[DFT (r2SCAN)] Ni8GeP2 (space group Immm): energy above the ground-state hull = 68 meV atom⁻¹, cohesive energy Ec = 4.69 eV per atom, density of states at the Fermi level = 0.60 per eV per atom, γ_band = 15.7 mJ/(mol K²), density = 8.35 g/cm³
[r2SCAN+U] IrFeCuO6 (space group P-31c): energy above the ground-state hull = 130 meV atom⁻¹, density of states at the Fermi level = 0.31 per eV per atom, γ_band = 6.48 mJ/(mol K²), density = 7.34 g/cm³, spin-orbit-corrected formation energy per atom = -0.921 eV per atom
[DFT (r2SCAN)] RuNb3Ta6 (space group P2_1/m): energy above the ground-state hull = 27 meV atom⁻¹, cohesive energy Ec = 7.45 eV per atom, density of states at the Fermi level = 1.08 per eV per atom, γ_band = 25.6 mJ/(mol K²), density = 13.91 g/cm³, spin-orbit-corrected formation energy per atom = -0.125 eV per atom
[DFT (r2SCAN)] ZnPtNiHf (space group I-4m2): energy above the ground-state hull = 52 meV atom⁻¹, cohesive energy Ec = 5.24 eV per atom, density of states at the Fermi level = 0.31 per eV per atom, γ_band = 2.88 mJ/(mol K²), density = 13.93 g/cm³, spin-orbit-corrected formation energy per atom = -0.691 eV per atom
[DFT (r2SCAN)] La3SnC (space group Pm-3m): energy above the ground-state hull = 0.0 meV atom⁻¹, cohesive energy Ec = 5.15 eV per atom, density of states at the Fermi level = 0.48 per eV per atom, γ_band = 5.70 mJ/(mol K²), density = 6.38 g/cm³, spin-orbit-corrected formation energy per atom = -0.618 eV per atom
[r2SCAN+rVV10] SnPbSe2 (space group P4/mmm): energy above the ground-state hull = 28 meV atom⁻¹, cohesive energy Ec = 3.54 eV per atom, density of states at the Fermi level = 0.01 per eV per atom, γ_band = 0.08 mJ/(mol K²), density = 7.19 g/cm³, spin-orbit-corrected formation energy per atom = -0.490 eV per atom
[DFT (r2SCAN)] IrLaPF (space group P4/nmm): energy above the ground-state hull = 32 meV atom⁻¹, cohesive energy Ec = 6.12 eV per atom, density of states at the Fermi level = 0.08 per eV per atom, γ_band = 0.80 mJ/(mol K²), density = 9.32 g/cm³, spin-orbit-corrected formation energy per atom = -2.285 eV per atom
[DFT (r2SCAN)] InAgSc2 (space group P4/mmm): energy above the ground-state hull = 12 meV atom⁻¹, cohesive energy Ec = 3.75 eV per atom, density of states at the Fermi level = 0.70 per eV per atom, γ_band = 6.64 mJ/(mol K²), density = 6.12 g/cm³
[DFT (r2SCAN)] Au4Sr2Ba3 (space group C2/m): energy above the ground-state hull = 48 meV atom⁻¹, cohesive energy Ec = 3.29 eV per atom, density of states at the Fermi level = 0.64 per eV per atom, γ_band = 13.50 mJ/(mol K²), density = 6.48 g/cm³, spin-orbit-corrected formation energy per atom = -0.679 eV per atom
[DFT (r2SCAN)] Ga8FeSc2 (space group P4/mmm): energy above the ground-state hull = 3 meV atom⁻¹, cohesive energy Ec = 3.63 eV per atom, density of states at the Fermi level = 0.30 per eV per atom, γ_band = 7.8 mJ/(mol K²), density = 6.48 g/cm³
[DFT (r2SCAN)] Pt5Rh5V2 (space group C2/m): energy above the ground-state hull = 10 meV atom⁻¹, cohesive energy Ec = 5.78 eV per atom, density of states at the Fermi level = 0.88 per eV per atom, γ_band = 24.8 mJ/(mol K²), density = 15.55 g/cm³, spin-orbit-corrected formation energy per atom = -0.364 eV per atom
[DFT (r2SCAN)] Pd4RhSc5 (space group P4/mmm): energy above the ground-state hull = 3 meV atom⁻¹, cohesive energy Ec = 5.14 eV per atom, density of states at the Fermi level = 0.56 per eV per atom, γ_band = 13.2 mJ/(mol K²), density = 7.11 g/cm³